Simulation summary

Task: estimate the Boltzmann equation in PET-MAD, on a structure that the potential relaxed and DFT didn't, with Ga's mass set to 50.9 result for CuGaO2 (R-3m) (temperature: 300, mass of: Ga, mass: 50.9).
Answer: mean phonon thermal conductivity at 300 K from ML-potential Boltzmann transport with mass substitution on one element 29.34 W/m-K, largest principal value of the MLIP-BTE lattice thermal conductivity tensor at 300 K after mass substitution on one element 46.39 W/m-K, lattice thermal conductivity along the least conductive direction at 300 K (BTE, machine-learned potential, atomic mass of one element changed) 20.81 W/m-K, κ_lat anisotropy (max/min) at 300 K from the phonon BTE using an ML potential, with mass substitution on one element 2.23, average isotopically pure lattice thermal conductivity at 300 K (BTE, machine-learning potential, atomic mass of one element changed) 29.98 W/m-K and mean frequency-normalised phonon broadening at 300 K from Boltzmann transport using an ML force field with one element's atomic mass artificially changed 2.42 %

Q: What does Boltzmann equation in PET-MAD, on a structure that the potential relaxed and DFT didn't, with Lu's mass set to 98 give for Ba3 Lu4 O9 (R3) (temperature: 300, mass of: Lu, mass: 98.0)?
A: The mean phonon thermal conductivity at 300 K from ML-potential Boltzmann transport with mass substitution on one element is 1.49 W/m-K, the largest principal value of the MLIP-BTE lattice thermal conductivity tensor at 300 K after mass substitution on one element is 1.66 W/m-K, the lattice thermal conductivity along the least conductive direction at 300 K (BTE, machine-learned potential, atomic mass of one element changed) is 1.41 W/m-K, the κ_lat anisotropy (max/min) at 300 K from the phonon BTE using an ML potential, with mass substitution on one element is 1.17, the average isotopically pure lattice thermal conductivity at 300 K (BTE, machine-learning potential, atomic mass of one element changed) is 1.50 W/m-K and the mean frequency-normalised phonon broadening at 300 K from Boltzmann transport using an ML force field with one element's atomic mass artificially changed is 5.31 %.

Task: estimate the Boltzmann equation in PET-MAD, on a structure that the potential relaxed and DFT didn't, with Cs's mass set to 39.1 result for ordered Cs0.5Li0.5ScSi2O6 (C2/m) (temperature: 300, mass of: Cs, mass: 39.1).
Answer: mean phonon thermal conductivity at 300 K from ML-potential Boltzmann transport with mass substitution on one element 8.15 W/m-K, largest principal value of the MLIP-BTE lattice thermal conductivity tensor at 300 K after mass substitution on one element 12.24 W/m-K and average isotopically pure lattice thermal conductivity at 300 K (BTE, machine-learning potential, atomic mass of one element changed) 8.20 W/m-K